Computed values

Rb3CO3F in P63/m by SevenNet-0 (machine-learned potential) → elastic constant C44 0.69 GPa, highest Γ-point phonon frequency of the simulation cell 1359 1/cm, νH 0.388
vanadium silver aluminum carbide V₄AgAlC₂ in P-6m2 by PET-OMat-S (machine-learned potential) → elastic constant C44 67.01 GPa, νH 0.268, longitudinal sound speed in the polycrystalline material 6.577 km/s, aggregate shear-wave velocity VS 3.701 km/s, elastic-constant Debye temperature TD 530.0 K
intermetallic Ag₉Pt in P4/mmm by PET-OMat-S (machine-learned potential) → elastic constant C44 37.73 GPa, νH 0.378, longitudinal sound speed in the polycrystalline material 3.444 km/s, aggregate shear-wave velocity VS 1.525 km/s, elastic-constant Debye temperature TD 197.3 K
intermetallic Ag₇Cu in I4/mmm by r²SCAN → elastic constant C44 44.74 GPa, νH 0.371, longitudinal sound speed in the polycrystalline material 3.802 km/s, aggregate shear-wave velocity VS 1.719 km/s, elastic-constant Debye temperature TD 226.3 K
intermetallic MgTiAuAg in F-43m by GGA-PBEsol → elastic constant C44 76.61 GPa, direction-averaged Drude plasma frequency 3.638 eV, direction-averaged ρλ 15.33 10⁻¹⁶ Ω m², νH 0.339, longitudinal sound speed in the polycrystalline material 4.339 km/s, aggregate shear-wave velocity VS 2.144 km/s
intermetallic Ba₄AuGa in P4/mmm by HSE → elastic constant C44 6.89 GPa, νH 0.246, longitudinal sound speed in the polycrystalline material 2.340 km/s, aggregate shear-wave velocity VS 1.357 km/s, elastic-constant Debye temperature TD 126.8 K
KAgRuCl6 in P312 by MACE-MPA-0 (machine-learned potential) → elastic constant C44 4.27 GPa, νH 0.354, longitudinal sound speed in the polycrystalline material 2.430 km/s, aggregate shear-wave velocity VS 1.156 km/s, elastic-constant Debye temperature TD 124.5 K
Ir8Ni in I4/mmm by GFN1-xTB (tight binding) → elastic constant C44 65.39 GPa, νH 0.317, longitudinal sound speed in the polycrystalline material 3.649 km/s, aggregate shear-wave velocity VS 1.888 km/s, elastic-constant Debye temperature TD 254.4 K
GeSi₃ in P-6m2 by PET-OMAD-S (machine-learned potential) → elastic constant C44 40.10 GPa, νH 0.258, Vickers hardness HV from an empirical formula 7.200 GPa, longitudinal sound speed in the polycrystalline material 6.794 km/s, aggregate shear-wave velocity VS 3.883 km/s, elastic-constant Debye temperature TD 468.6 K
LaRhTl4Si2 in P4/mmm by GGA-PBEsol → elastic constant C44 23.05 GPa, νH 0.391
intermetallic ScTiMn₂ in P4/mmm by PET-OMat-S (machine-learned potential) → elastic constant C44 50.60 GPa, νH 0.296, longitudinal sound speed in the polycrystalline material 5.511 km/s, aggregate shear-wave velocity VS 2.967 km/s, elastic-constant Debye temperature TD 398.0 K
Cr₄GeC₂As in P-6m2 by MACE-MPA-0 (machine-learned potential) → elastic constant C44 34.71 GPa, νH 0.347, longitudinal sound speed in the polycrystalline material 5.631 km/s, aggregate shear-wave velocity VS 2.723 km/s, elastic-constant Debye temperature TD 408.0 K
AgCu2Al in P-6m2 by PET-OMAD-S (machine-learned potential) → elastic constant C44 51.31 GPa, νH 0.318, longitudinal sound speed in the polycrystalline material 4.892 km/s, aggregate shear-wave velocity VS 2.529 km/s, elastic-constant Debye temperature TD 352.3 K
In₃GaNAs₃ in P3m1 by PET-OMat-S (machine-learned potential) → elastic constant C44 23.90 GPa, νH 0.299, Vickers hardness HV from an empirical formula 4.071 GPa, longitudinal sound speed in the polycrystalline material 4.132 km/s, aggregate shear-wave velocity VS 2.211 km/s, elastic-constant Debye temperature TD 252.9 K
intermetallic WMo₅Al₂ in P-4m2 by EAM (force field) → elastic constant C44 89.08 GPa, νH 0.301, longitudinal sound speed in the polycrystalline material 6.374 km/s, aggregate shear-wave velocity VS 3.401 km/s, elastic-constant Debye temperature TD 444.6 K
Ca₃AsIBr₂ in P4/mmm by SevenNet-0 (machine-learned potential) → elastic constant C44 11.89 GPa, νH 0.289, longitudinal sound speed in the polycrystalline material 4.117 km/s, aggregate shear-wave velocity VS 2.241 km/s, elastic-constant Debye temperature TD 234.7 K